DFT results

crystal	symmetry	method	result
VMoTe4	P-6m2	r2SCAN with spin–orbit coupling	magnetocrystalline anisotropy K -1.47 MJ/m³; magnetocrystalline anisotropy energy -1.4 meV per magnetic atom; μ₀M_spin 0.08 T
MnPd14Cu	P4/mmm	r2SCAN with spin–orbit coupling	magnetocrystalline anisotropy K -0.29 MJ/m³; magnetocrystalline anisotropy energy -0.43 meV per magnetic atom; μ₀M_spin 0.42 T
Tl₂TcBr₅Cl	I4mm, tetragonal	r2SCAN with spin–orbit coupling	magnetocrystalline anisotropy K 0.29 MJ/m³; magnetocrystalline anisotropy energy 0.48 meV per magnetic atom
TlCrRuO₆	P312, trigonal	r2SCAN with spin–orbit coupling	magnetocrystalline anisotropy K 1.15 MJ/m³; magnetocrystalline anisotropy energy 0.38 meV per magnetic atom
Ti₃Nb₂In	P4/mmm, tetragonal	r2SCAN with spin–orbit coupling	magnetocrystalline anisotropy K -0.33 MJ/m³; magnetocrystalline anisotropy energy -0.075 meV per magnetic atom
Ni₉Rh₂Cu	P4/mmm, tetragonal	r2SCAN with spin–orbit coupling	magnetocrystalline anisotropy K -0.54 MJ/m³; magnetocrystalline anisotropy energy -0.042 meV per magnetic atom; μ₀M_spin 0.76 T
Co₄Ir₃	I4/mmm, tetragonal	r2SCAN with spin–orbit coupling	magnetocrystalline anisotropy K 14.6 MJ/m³; magnetocrystalline anisotropy energy 2.0 meV per magnetic atom
LiCr₃O₈	C2/m, monoclinic	r2SCAN with spin–orbit coupling	magnetocrystalline anisotropy K 0.039 MJ/m³; magnetocrystalline anisotropy energy 0.034 meV per magnetic atom
Fe4Pt5Cu	P4/mmm	r2SCAN with spin–orbit coupling	magnetocrystalline anisotropy K 7.94 MJ/m³; magnetocrystalline anisotropy energy 1.7 meV per magnetic atom; μ₀H_a 16 T; magnetic hardness parameter √(K/(μ₀M_s²)) 2.60; BH_max limit 293 kJ/m³; μ₀M_spin 1.21 T
La₂Mn₂C₂N	C2/m, monoclinic	r2SCAN with spin–orbit coupling	magnetocrystalline anisotropy K 0.52 MJ/m³; magnetocrystalline anisotropy energy 0.16 meV per magnetic atom
Na₄Mn₂O₅	Fddd, orthorhombic	r2SCAN with spin–orbit coupling	magnetocrystalline anisotropy K 1.10 MJ/m³; magnetocrystalline anisotropy energy 0.45 meV per magnetic atom
YFeAl₂	Cmcm, orthorhombic	r2SCAN with spin–orbit coupling	magnetocrystalline anisotropy K 0.41 MJ/m³; magnetocrystalline anisotropy energy 0.19 meV per magnetic atom; μ₀H_a 3.1 T; magnetic hardness parameter √(K/(μ₀M_s²)) 2.15; BH_max limit 22 kJ/m³; μ₀M_spin 0.34 T
Ta₆MoFe₅	Cmmm, orthorhombic	r2SCAN with spin–orbit coupling	magnetocrystalline anisotropy K 7.39 MJ/m³; magnetocrystalline anisotropy energy 1.6 meV per magnetic atom
Li3In3RhO8	R-3m	r2SCAN with spin–orbit coupling	magnetocrystalline anisotropy K -3.28 MJ/m³; magnetocrystalline anisotropy energy -3.5 meV per magnetic atom; μ₀M_spin 0.07 T
ScZrV₂Sb₂	I4mm, tetragonal	r2SCAN with spin–orbit coupling	magnetocrystalline anisotropy K 0.35 MJ/m³; magnetocrystalline anisotropy energy 0.13 meV per magnetic atom
Na4Mn3ZrSe8	R-3m	r2SCAN with spin–orbit coupling	magnetocrystalline anisotropy K -0.37 MJ/m³; magnetocrystalline anisotropy energy -0.27 meV per magnetic atom; μ₀M_spin 0.43 T
Hf₄VSn₃	I4/mcm, tetragonal	r2SCAN with spin–orbit coupling	magnetocrystalline anisotropy K 0.81 MJ/m³; magnetocrystalline anisotropy energy 0.84 meV per magnetic atom
Ti₂CrAu	P4/mmm, tetragonal	r2SCAN with spin–orbit coupling	magnetocrystalline anisotropy K 2.00 MJ/m³; magnetocrystalline anisotropy energy 0.77 meV per magnetic atom
ZrMnGa₅	P4/mmm, tetragonal	r2SCAN with spin–orbit coupling	magnetocrystalline anisotropy K -0.34 MJ/m³; magnetocrystalline anisotropy energy -0.25 meV per magnetic atom
NiPtZn	C2/m, monoclinic	r2SCAN with spin–orbit coupling	magnetocrystalline anisotropy K 2.23 MJ/m³; magnetocrystalline anisotropy energy 1.1 meV per magnetic atom; μ₀M_spin 0.18 T
Fe5Ni5Ir2	C2/m	r2SCAN with spin–orbit coupling	magnetocrystalline anisotropy K 8.21 MJ/m³; magnetocrystalline anisotropy energy 0.73 meV per magnetic atom; μ₀H_a 13 T; magnetic hardness parameter √(K/(μ₀M_s²)) 1.98; BH_max limit 524 kJ/m³; μ₀M_spin 1.62 T
ZnVF₅	P2₁/c, monoclinic	r2SCAN with spin–orbit coupling	magnetocrystalline anisotropy K 0.027 MJ/m³; magnetocrystalline anisotropy energy 0.015 meV per magnetic atom; μ₀M_spin 0.27 T
Hf₃Fe₂Ru	P4/mmm, tetragonal	r2SCAN with spin–orbit coupling	magnetocrystalline anisotropy K -1.11 MJ/m³; magnetocrystalline anisotropy energy -0.33 meV per magnetic atom
MgMnF₄	Cmmm, orthorhombic	r2SCAN with spin–orbit coupling	magnetocrystalline anisotropy K 0.19 MJ/m³; magnetocrystalline anisotropy energy 0.085 meV per magnetic atom; μ₀H_a 0.58 T; magnetic hardness parameter √(K/(μ₀M_s²)) 0.60; BH_max limit 130 kJ/m³; μ₀M_spin 0.81 T